Simulation summary

| Formula | Space group | Method | Result |
|---|---|---|---|
| Np3PaRb3S8 | R-3m | r²SCAN+rVV10 | cell volume (hexagonal axes) 1364 Å³; number of atoms in the cell 45 |
| AlInZr4 | P-6m2 | SOGGA11 | cell volume 132.7 Å³; number of atoms in the cell 6 |